Computed values

compound; symmetry; method; result
monoclinic RhSi3P3; P21; r²SCAN; volume per atom 16.6 Å³ per atom
orthorhombic lithium molybdenum oxide (Li3MoO4); Pmmn; r2SCAN+U; "electron effective mass along a 0.75 m₀; me* along b 2.7 m₀"